Q: What does DFT (LDA) give for CeNi2P2 (I4/mmm)?
A: The density of states within about 0.2 eV of the Fermi energy is 1.113 states/eV per atom.

Q: What does DFT (PBEsol) give for fluorite-type PtAl₂ ([111] axis strained uniaxially by -1.2%)?
A: The density of states within about 0.2 eV of the Fermi energy is 0.393 states/eV per atom, the average vF is 9.902 10⁵ m/s, the strain energy Es is 1.034 meV atom⁻¹ and the applied uniaxial stress (σ > 0 for tension) is -1.538 GPa.